Crystal; Symmetry; System; Theory; Result
CuInSe2 (101) with a ZnPdF6 (01-12) overlayer; -; -; r2SCAN+rVV10 with HSE06 band edges; "valence-band edge of the film above that of the substrate -2.93 eV; conduction-band edge of the film above that of the substrate 0.226 eV"
Au/N-terminated diamond (100) Schottky junction; -; -; DFT-r2SCAN; interfacial energy γ 4.67 J/m²
D03 Ta3W; Fm-3m, cubic; -; DFT-r2SCAN; "C11 328 GPa; C12 181 GPa; C44 73.5 GPa"
BaNiZn2; Cmcm; -; DFT-r2SCAN; "ħΩ_p 4.1 eV; root-mean-square Fermi velocity 0.51 ×10⁶ m/s; N_↑(EF) + N_↓(EF) 0.55 per eV per atom; electron–phonon coupling constant λ 0.46; transport electron-phonon coupling constant 0.45; energy below which phonons contribute 50% of the transport coupling constant λtr 11 meV"
AuPd3Sn; -; (001) thin film, about 9 Å thick (on the ordered crystal's own axes), with Sb for the outermost Sn; DFT-PBEsol; DOS within ~0.2 eV of EF 0.499 states/eV per atom
Al4Ca2IrPd; Amm2, orthorhombic; -; DFT-r2SCAN; density of states at the Fermi level 0.43 per eV per atom
F6GaTa; Fm-3m, cubic; -; r2SCAN shifted to the HSE06 gap; "photon energy hν at the 10 per micron onset of direct absorption 6.90 eV; α at 589 nm (direct transitions only) 0.00 per μm; photovoltaic efficiency limit of a 0.5 μm film from direct optical transitions 0.0 %"
BrHOTl2; P21/m, monoclinic; -; r2SCAN+rVV10; "energy above the convex hull 18 meV atom⁻¹; E_coh per atom 3.17 eV/atom; mass per unit volume 7.57 g/cc; formation energy with SOC -0.834 eV/atom"
CrHO2Sr; P4/mmm, tetragonal; -; DFT-r2SCAN; magnetic moment 0.0 Bohr magnetons per atom
α-K3NiO2; -; -; DFT-r2SCAN; electron effective mass 11.00 m_e
CaGa3LaO7; P21, monoclinic; -; DFT-r2SCAN; "upper-bound estimate of the polarization reversal barrier Eb 63.4 meV atom⁻¹; potential-well depth of the polar phase (upper limit) 63.4 meV atom⁻¹; energy of the nonpolar reference structure relative to the polar phase 63.4 meV atom⁻¹"
Ag4CoCuW2; P4/mmm, tetragonal; -; DFT-r2SCAN; "mass per unit volume 12.43 g/cc; average nearest-neighbor distance 2.590 Å; unit cell dimension a 3.662 Å; lattice parameter c 9.183 Å; average nearest-neighbor distance at the 12-coordinate Ag site 2.821 Å"
Al4AsGaSb4; Cm, monoclinic; -; MACE-MPA-0 (machine-learned potential); "polycrystalline shear modulus in the Voigt-Reuss-Hill approximation 26.43 GPa; Young's modulus (Voigt–Reuss–Hill average) 68.26 GPa; Poisson's ratio (Hill) 0.291; Vickers hardness HV from an empirical formula 3.991 GPa; longitudinal acoustic velocity (polycrystalline average) 4.555 km s⁻¹; transverse acoustic velocity vT in polycrystalline form 2.473 km s⁻¹"
Br9Cr2Cs3Rb; P-3m1, trigonal; -; DFT-HSE06; largest absolute integrated magnetization in any Cr atomic sphere 3.27 Bohr magnetons
Al4MoNi2Ti; Pmm2, orthorhombic; -; DFT-HSE06; DOS within ~0.2 eV of EF 0.399 states/eV per atom
Mo3Se2S4; P3m1; -; r2SCAN+rVV10; "⟨V_Bader⟩(Mo) 12.8 Å3; ⟨V_Bader⟩(Se) 24.3 Å3; ⟨V_Bader⟩(S) 22.0 Å3"